First-principles data

I4mm Pb$_{2}$ZrTiO$_{6}$ (100) [perovskite (110)]/F$\bar{4}$3m CdTe (110) / r2SCAN+rVV10 / shortest nearest-neighbour distance across the interface 2.18 Å
K2NiF4-type dicalcium silicate (I4/mmm) / DFT (r2SCAN) / wavenumber ν̃ of the most intense IR line 442 1/cm / I$_{IR}$ of the strongest band 2254 km/mol / total IR intensity 6212 km/mol / wavenumber of the highest-lying longitudinal polar phonon 835 1/cm
intermetallic ScVFe (Imma) / DFT (r2SCAN) / modulus of rigidity 54.8 GPa / Young's modulus E 139 GPa / Poisson's ratio ν 0.27 / mass density 5.29 g/cm³ / bulk modulus 99.2 GPa / universal anisotropy index A^U 0.33
CuGe2SSe2 (Imm2) / DFT (r2SCAN) / formation energy from the elements -0.14 eV atom⁻¹
cubic perovskite potassium manganese fluoride (Pm$\bar{3}$m), (110) surface plane, half a layer of F termination above KMnF, from the bulk band edges / hybrid DFT (HSE06) / surface ionization potential 6.74 eV
WCs$_{2}$Br$_{4}$F$_{2}$ (C2/m) / r2SCAN+U+rVV10 / antiferromagnetic-to-paramagnetic transition temperature 2.1 K / mean-field estimate of the ordering temperature 7.7 K / Weiss temperature θ$_{W}$ -7.7 K / magnon band width 2.0 meV / maximum spin-wave velocity 2.1 km/s
Na$_{3}$AlH$_{2}$P$_{2}$O$_{9}$ (C2/m), conduction electrons / r2SCAN + spin-orbit coupling / maximum power factor per unit relaxation time (PF/τ) at 300 K 3.0 ×10¹⁰ W/(m K² s) / maximum power factor per unit relaxation time (PF/τ) at 600 K 8.4 ×10¹⁰ W/(m K² s) / maximum power factor per unit relaxation time (PF/τ) at 900 K 15 ×10¹⁰ W/(m K² s)
Sn$_{2}$TeAt$_{2}$ (R$\bar{3}$m) / r2SCAN+rVV10 shifted to the HSE06 gap / calculated onset–gap separation (E$_{onset}$ − E$_{gap}$) 0.44 eV / optical absorption edge at 10 μm⁻¹ (direct transitions only) 1.75 eV / α at 589 nm (direct transitions only) 29 per μm / limiting efficiency of a 0.5-micrometre-thick solar cell based on the direct absorption spectrum 21.2 %
intermetallic La$_{2}$CuAuAl$_{6}$ (P4mm), (112) surface plane, 2 Al termination above La$_{2}$Al$_{4}$ / DFT (r2SCAN) / work function φ 3.99 eV
TiSrGeO$_{5}$ (P2$_{1}$/c), at 300 K / DFT (r2SCAN) / cubic force at classical thermal amplitudes (% of harmonic) 15 / four-phonon scattering as a percentage of all scattering of heat-carrying phonons 7 / coherences' conductivity κ$_{C}$ as a percentage of total lattice thermal conductivity 17
intermetallic NiCu$_{2}$Al$_{4}$ (I4/mmm) / DFT (r2SCAN) / interband imaginary permittivity ε″ at 0.5 eV 23 / interband imaginary permittivity ε″ at 0.75 eV 9.3 / interband imaginary permittivity ε″ at 1 eV 17 / interband imaginary permittivity ε″ at 1.25 eV 15 / interband imaginary permittivity ε″ at 1.5 eV 15 / interband imaginary permittivity ε″ at 2 eV 31
Ba$_{3}$In$_{2}$Si$_{4}$ (barium indium silicide) (C2/m) / DFT (r2SCAN) / σ$_{abs}$/V for a small spherical nanoparticle in water at λ = 400–700 nm 10 μm²/μm³ / σ$_{abs}$/V for a small spherical nanoparticle in water at λ = 700–1350 nm 3.8 μm²/μm³
cesium hexafluoroiodate(V) (R$\bar{3}$) / hybrid DFT (HSE06) / calculated min. direct gap 5.100 eV
ScRh4Zn8 (I4/mmm) / DFT (r2SCAN) / EFG V$_{zz}$ (Sc) 2.73 ×10²¹ V/m² / Sc-site field-gradient asymmetry parameter 0.00 / magnitude of C$_{Q}$(Sc) 14.5 MHz / highest-frequency Sc NQR line 3.11 MHz / EFG V$_{zz}$ (Rh) -10.7 ×10²¹ V/m² / Rh-site field-gradient asymmetry parameter 0.15
La$_{2}$Th$_{2}$Ge$_{3}$ (lanthanum thorium germanide) (I2$_{1}$3) / DFT (r2SCAN) / net magnetic moment μ 0.00 μ_B/atom
NiPt3 (Cmmm) / DFT-PBEsol / EPC constant λ for minority-spin electrons 0.54 / spin-resolved λ$_{tr}$ for the minority channel 0.58